First-principles data

Ti2TaMo3 (space group Cmmm) by AM05 → near-Fermi-level density of states (DOS, window half-width ≈ 0.2 eV) 1.454 states/eV per atom